{"formula": "AsOsP", "sg": "Pmn2₁, no. 31", "xc": "DFT (r2SCAN)", "conventional cell volume (Z = 2) [Å³]": 95.40}
{"formula": "CaLaNi17", "sg": "R3m", "xc": "DFT (r2SCAN)", "conventional cell volume (hexagonal axes) [Å³]": 715.9, "number of formula units Z": 3, "volume per atom [Å³]": 12.56}
{"formula": "TcSi22O44(SO4)", "sg": "C2", "xc": "DFT (r2SCAN)", "conventional cell volume [Å³]": 1845, "number of atoms in the cell": 144}
{"formula": "Hf₂PdS₆", "sg": "P3̄m1, no. 164", "xc": "DFT (r2SCAN)", "conventional cell volume [Å³]": 201.2, "number of atoms in the cell": 9}
{"formula": "1T-Se₂Sn", "sg": "P3̄m1, no. 164", "xc": "PET-OMat-S+D3(BJ) (machine-learned potential)", "conventional cell volume [Å³]": 77.16, "number of formula units Z": 1}
{"formula": "CdGeO₄SnZn", "sg": "Pm, no. 6", "xc": "DFT (LDA)", "conventional cell volume (8 atoms) [Å³]": 109.0}
{"formula": "CaN₂Ta", "sg": "R3̄m, no. 166", "xc": "DFT-PBEsol", "conventional cell volume (hexagonal axes, Z = 3) [Å³]": 141.5}
{"formula": "Ga₃In₂N₅", "sg": "I4̄m2, no. 119", "xc": "GFN1-xTB (tight binding)", "conventional cell volume [Å³]": 288.8, "number of formula units Z": 2}